DFT results

We ran r²SCAN+rVV10 on S4Cl in Imm2 and found that its theoretical E_g^dir is 2.17 eV.
We ran r2SCAN on trigonal KScW2O8 in P-3m1 and found that its theoretical E_g^dir is 4.67 eV.
We ran HSE06 on monoclinic In4N2S3 in C2/m and found that its theoretical E_g^dir is 1.57 eV.
We ran r2SCAN on cubic Rb2ZnF6 in Fm-3m and found that its theoretical E_g^dir is 1.05 eV.
We ran HSE06 on tetragonal HfMo2O8 in I-4m2 and found that its theoretical E_g^dir is 3.93 eV.
When trigonal ZnHfN2 in P3m1 is calculated with HSE06, the theoretical E_g^dir is 3.73 eV.
We ran HSE06 on tetragonal Cu3ICl2 in I-4m2 and found that its theoretical E_g^dir is 2.37 eV.
When AcN in Fm-3m is calculated with HSE06, the theoretical E_g^dir is 0.51 eV.